Compound, Symmetry, Theory, "W_adh with Ag(001) (DFT, r²SCAN) [J/m^2]"
rhombohedral BaTiO3, R3m, r2SCAN, 0.28